## AgCl(100) (Fm$\bar{3}$m) with a BP(100) (F$\bar{4}$3m) overlayer, fit 2
r²SCAN+rVV10 results
shortest distance across the interface: 1.75 Å

## AlAs(110) (F$\bar{4}$3m) with a Ru(0001) (P6$_3$/mmc) overlayer, fit 3
r²SCAN+rVV10 results
shortest distance across the interface: 2.39 Å
interface dipole Δ: 0.914 eV

## Sr$_2$ZnN$_2$(001) (I4/mmm) with an Al(100) (Fm$\bar{3}$m) overlayer, fit 2
r²SCAN+rVV10 results
shortest distance across the interface: 1.90 Å
interface dipole Δ: 3.45 eV

## Pm-3n Nb3Te(100) on Cm AlGa3N4(010) [wurtzite (11-20)]
r²SCAN+rVV10 results
shortest distance across the interface: 1.96 Å
interface dipole Δ: -0.70 eV

## I41/amd MoB(001) on P42/mnm RuIn3(001)
r²SCAN+rVV10 results
shortest distance across the interface: 2.16 Å
interface dipole Δ: 0.73 eV

## P63/mmc C(0001) on Fm-3m CeO2(111)
r²SCAN+rVV10 results
shortest distance across the interface: 3.17 Å
interface dipole Δ: -0.308 eV

## CdCN$_2$(01$\bar{1}$2) (R$\bar{3}$m) with an YSi(001) (Cmcm) overlayer
r²SCAN+rVV10 results
shortest distance across the interface: 2.28 Å
interface dipole Δ: -0.42 eV

## R-3m Y2C(0001) on R3c BaB2O4(11-20)
r²SCAN+rVV10 results
shortest distance across the interface: 2.34 Å
interface dipole Δ: 3.91 eV

## NdN(100) (Fm$\bar{3}$m) with a Cu(100) (Fm$\bar{3}$m) overlayer
r²SCAN+rVV10 results
shortest distance across the interface: 2.06 Å
interface dipole Δ: 1.80 eV

## CdS(110) (F$\bar{4}$3m) with a Ti(10$\bar{1}$1) (P6$_3$/mmc) overlayer
r²SCAN+rVV10 results
shortest distance across the interface: 2.31 Å
interface dipole Δ: -0.831 eV

## P63/mmc AuSn(10-11) on I-42d CuInTe2(001)
r²SCAN+rVV10 results
shortest distance across the interface: 2.65 Å
interface dipole Δ: -0.897 eV

## Sb$_2$Se$_3$(100) (Pnma) with a Pd(100) (Fm$\bar{3}$m) overlayer
r²SCAN+rVV10 results
shortest distance across the interface: 2.40 Å
interface dipole Δ: -0.01 eV

## Sc$_2$O$_2$S(0001) (P6$_3$/mmc) with a SiC$_2$N$_4$(111) (Pn$\bar{3}$m) overlayer
r²SCAN+rVV10 results
shortest distance across the interface: 1.64 Å

## P41212 SiO2(100) on I23 Bi12SiO20(110)
r²SCAN+rVV10 results
shortest distance across the interface: 1.61 Å
interface dipole Δ: 2.54 eV

## Fm-3m Al(111) on Pnnm CaBr2(110)
r²SCAN+rVV10 results
shortest distance across the interface: 3.07 Å
interface dipole Δ: 0.210 eV

## ThS$_2$(100) (Pnma) with a MgGeAs$_2$(001) (I$\bar{4}$2d) overlayer
r²SCAN+rVV10 results
shortest distance across the interface: 2.35 Å